First-principles data

* TlCd(NO2)3 (R3): r²SCAN mean Bader basin volume V_Bader of Tl 28.8 Å^3, mean Bader basin volume V_Bader of Cd 14.3 Å^3, mean Bader basin volume V_Bader of N 8.9 Å^3, mean Bader basin volume V_Bader of O 13.9 Å^3
* TiPd14Ag intermetallic (P4/mmm): r²SCAN mean Bader basin volume V_Bader of Ti 9.5 Å^3, mean Bader basin volume V_Bader of Pd 15.5 Å^3, mean Bader basin volume V_Bader of Ag 14.5 Å^3
* Sr4Ca3 (Immm): r²SCAN mean Bader basin volume V_Bader of Sr 39.7 Å^3, mean Bader basin volume V_Bader of Ca 63.8 Å^3
* TaNb2W3Mo6 intermetallic (Immm): r²SCAN mean Bader basin volume V_Bader of Ta 14.7 Å^3, mean Bader basin volume V_Bader of Nb 14.0 Å^3, mean Bader basin volume V_Bader of W 17.8 Å^3, mean Bader basin volume V_Bader of Mo 16.4 Å^3
* Rb2HgSe (Fm-3m): r2SCAN+rVV10 mean Bader basin volume V_Bader of Rb 26.8 Å^3, mean Bader basin volume V_Bader of Hg 37.5 Å^3, mean Bader basin volume V_Bader of Se 44.6 Å^3
* Ca2RhIr2 intermetallic (Immm): r²SCAN mean Bader basin volume V_Bader of Ca 13.6 Å^3, mean Bader basin volume V_Bader of Rh 24.1 Å^3, mean Bader basin volume V_Bader of Ir 25.8 Å^3
* Ag2PF6 (C2/c): r²SCAN mean Bader basin volume V_Bader of Ag 21.1 Å^3, mean Bader basin volume V_Bader of P 2.1 Å^3, mean Bader basin volume V_Bader of F 12.9 Å^3
* samarium tritelluride (Cmcm): r2SCAN+rVV10 mean Bader basin volume V_Bader of Sm 19.2 Å^3, mean Bader basin volume V_Bader of Te 34.5 Å^3
* La2AuZn3 intermetallic (Pmm2): r²SCAN mean Bader basin volume V_Bader of La 23.2 Å^3, mean Bader basin volume V_Bader of Au 28.1 Å^3, mean Bader basin volume V_Bader of Zn 21.4 Å^3
* BaZnTeO5 (C2/c): r²SCAN mean Bader basin volume V_Bader of Ba 23.3 Å^3, mean Bader basin volume V_Bader of Zn 11.3 Å^3, mean Bader basin volume V_Bader of Te 8.5 Å^3, mean Bader basin volume V_Bader of O 14.4 Å^3
* BiAm3Ru4O14 (bismuth americium ruthenium oxide) (R-3m): r²SCAN mean Bader basin volume V_Bader of Bi 16.6 Å^3, mean Bader basin volume V_Bader of Am 16.6 Å^3, mean Bader basin volume V_Bader of Ru 11.3 Å^3, mean Bader basin volume V_Bader of O 11.6 Å^3
* AgZn4Al5 (C2/m): r²SCAN mean Bader basin volume V_Bader of Ag 20.8 Å^3, mean Bader basin volume V_Bader of Zn 16.4 Å^3, mean Bader basin volume V_Bader of Al 13.9 Å^3
* paraelectric tin hypothiodiphosphate: r²SCAN mean Bader basin volume V_Bader of Sn 23.9 Å^3, mean Bader basin volume V_Bader of P 10.9 Å^3, mean Bader basin volume V_Bader of S 28.5 Å^3